Calculated properties

Within MACE-MPA-0+D3(BJ) (machine-learned potential), Cd2HgS3 in Imm2 is found to have a conventional cell volume (Z = 2) of 306.9 Å³ and a volume per atom of 25.57 Å³.
KGaSi in P6$_3$/mmc was studied in r²SCAN+D3(BJ), where its conventional cell volume (6 atoms) equals 159.8 Å³ and its volume per atom equals 26.63 Å³.
Within r2SCAN meta-GGA, IrB2 in Pmmn is found to have a conventional cell volume of 57.48 Å³ and a number of formula units Z of 2.
Ag$_3$Bi$_2$SnTe$_6$ in C2/m was studied in r²SCAN+rVV10, where its conventional cell volume (24 atoms) equals 681.8 Å³ and its volume per atom equals 28.41 Å³.
Within GGA-PBEsol, HfTa2N4H2 in P-3m1 is found to have a conventional cell volume (9 atoms) of 86.85 Å³.
Li8N2Se in I41md was studied in r2SCAN meta-GGA, where its conventional cell volume equals 487.5 Å³ and its number of atoms in the cell equals 44.
AgMnO$_4$ in P2$_1$/c was studied in r2SCAN meta-GGA, where its conventional cell volume (Z = 4) equals 323.0 Å³.
GaAl$_3$As$_4$ in I-42m was studied in r²SCAN+rVV10, where its conventional cell volume equals 362.7 Å³ and its number of formula units Z equals 2.